Simulation summary

Sc3MgCo8 (space group R3m) by r2SCAN meta-GGA -> shortest Co–Co bond length 2.41 Å, dNN(Sc–Co) 2.79 Å, dNN(Mg–Co) 2.82 Å
HfNi2Rh (space group P4/mmm) by r2SCAN meta-GGA -> elastic constant C11 317 GPa, elastic constant C12 175 GPa, elastic constant C13 150 GPa, elastic constant C33 282 GPa, elastic constant C44 132 GPa, elastic constant C66 125 GPa